Computed values

r2SCAN+rVV10 gives Y2SnAt2 (space group R-3m, #166) an E_exf of 14.4 meV/Å², an exfoliation energy per atom of 48 meV/atom and a monolayer E_vac − E_VBM of 4.15 eV.
r2SCAN+rVV10 gives SrCa3Ni2 (space group C2/m, #12) an E_exf of 58.8 meV/Å², an exfoliation energy per atom of 244 meV/atom, a monolayer density of states at the Fermi level of 0.56 per eV per atom, a single-layer work function Φ of 2.99 eV and a monolayer total magnetic moment of 0.24 μB per formula unit.